Computed values

HgMg$_2$S$_3$ (space group #43), interstitial magnesium ($\mathrm{Mg_{i}}$), at the chemical potential limit most favorable to the defect | r2SCAN with HSE06 band edges | energy of formation for net charge +2 with the electron chemical potential at the VBM: -1.40 eV | energy of formation for net charge 0 with the electron chemical potential at the VBM: 3.13 eV